Computed values

compound & symmetry & case & method & remark & result \\
\hline
CoSn$_{4}$ & P4/nbm & (001)-plane biaxial strain: -0.5% & HSE & - & volume 21.5 Å³ per atom \\
Ba$_{2}$HfO$_{4}$ & Pbam & hole-type charge carriers & HSE06 with spin–orbit coupling & - & Seebeck coefficient at 600 K (doping 1e+18 per cm³) 785 μV/K; Seebeck coefficient at 600 K (doping 1e+19 per cm³) 586 μV/K; Seebeck coefficient at 600 K (doping 1e+20 per cm³) 389 μV/K; Seebeck coefficient at 600 K (doping 1e+21 per cm³) 197 μV/K \\
LaEuPd2 & Amm2 & - & r²SCAN & - & electrons per atom (filled shells, Eu 4f) 6.8; band centre from the Fermi level (filled shells, Eu 4f) -0.36 eV; electrons per atom (filled shells, Pd 4d) 9.3; band centre from the Fermi level (filled shells, Pd 4d) -3.23 eV \\
CsEr3Se5 & Pnma & - & r2SCAN+rVV10 & - & electron mass (along b) 0.25 m_e; electron mass (along c) 0.43 m_e; electron mass (along a) 13 m_e \\
Ge$_{2}$Mn$_{2}$NbZr & P4mm & - & DFT-LDA & - & net moment 0.67 μB per atom \\
BaGaIr$_{2}$Si & P4/nmm & - & r²SCAN & - & interband ε2 (3 eV) 14; interband ε2 (5 eV) 6.1 \\
CrTaW$_{2}$ & Imm2 & - & HSE & - & lowest optical phonon at the zone centre (negative if imaginary) 152.4 cm⁻¹ \\
MoPt$_{2}$ & Cmcm & - & r²SCAN & - & reflectance (450 nm) 61 %; reflectance (550 nm) 61 %; reflectance (633 nm) 59 %; reflectance (650 nm) 59 % \\
K$_{2}$Se$_{3}$Zr & Cmc2$_{1}$ & - & r²SCAN & - & energy of formation -1.58 eV per atom \\
Ba2CuGa3Al4 & P-4m2 & - & r²SCAN & - & plasma frequency 3.55 eV; rms Fermi velocity 5.57 ×10⁵ m/s; resistivity times mean free path 23.5 ×10⁻¹⁶ Ω m²; lowest plasma frequency 2.39 eV; highest plasma frequency 4.01 eV; resistivity times mean free path along best axis 18.8 ×10⁻¹⁶ Ω m² \\
GaHfNiRh & F$\bar{4}$3m & - & r²SCAN & - & elastic constant (C11) 215 GPa; elastic constant (C12) 174 GPa; elastic constant (C44) 73.7 GPa \\
C$_{17}$H$_{11}$MnN$_{5}$S$_{2}$ & C2/c & - & r2SCAN+rVV10 & - & site moments (Mn) 3.90 μB \\
InLa$_{2}$Sr & P4/mmm & - & GGA-PBEsol & without LO-TO splitting & top optical phonon 114 cm⁻¹ \\
IrSi on InAlAs2(110) & - & - & r2SCAN with HSE06 band edges & this method failed a lab check: a barrier's change between two contacts on one III–V crystal; this method failed a lab check: a barrier's change between two nitrides or other such compounds on Si or Ge & electron barrier 0.428 eV; hole barrier 0.932 eV \\
C$_{9}$H$_{6}$F$_{3}$NOS & P2$_{1}$ & - & r2SCAN+rVV10 & - & elastic constant (C11) 13.1 GPa; elastic constant (C12) 10.8 GPa; elastic constant (C13) 7.6 GPa; elastic constant (C22) 17.0 GPa; elastic constant (C23) 6.5 GPa; elastic constant (C33) 24.3 GPa \\
ZrSiS/WS$_{2}$ monolayer contact & - & - & r2SCAN+rVV10 with HSE06 band edges & this method failed a lab check: a barrier's change between two contacts, against spectra & electron barrier 1.066 eV; hole barrier 1.00 eV \\